First-principles data

A7 Sb by PET-OMat-S (machine-learned potential) -> cell volume V (hexagonal axes, 6 atoms) 192.1 Å³, volume per atom 32.02 Å³
Gd2Os3B5 in C2 by r²SCAN -> unit cell volume (20 atoms) 277.4 Å³
In4GaSb4P in #44 by PBEsol -> cell volume V 626.4 Å³, number of formula units Z 2
Cs2CO3 in #14 by LDA -> cell volume (Z = 4) 459.6 Å³, volume per atom 19.15 Å³
Tb11Cr4In9 in #65 by PBE -> unit cell volume (Z = 2) 1209 Å³
Cu3Au-type Pt3Cd by PBE -> cell volume 65.81 Å³, number of formula units Z 1
Sc5Rh4Zn in #123 by r²SCAN -> cell volume (10 atoms) 169.2 Å³
Li2LaAlTe4 in P2/m by r²SCAN -> cell volume V (Z = 1) 228.2 Å³
InGaSSe in #186 by BEEF-vdW -> volume of the conventional unit cell 226.0 Å³, number of atoms in the cell 8, volume per atom 28.25 Å³
Pd2B in #140 by r²SCAN -> conventional cell volume (Z = 4) 140.9 Å³
Zn2CdS2Se in Cmc21 by HSE06 -> unit cell volume 543.7 Å³, number of formula units Z 4, volume per atom 22.65 Å³
NaSnH in #11 by HSE06 -> unit cell volume (Z = 2) 130.6 Å³, volume per atom 21.77 Å³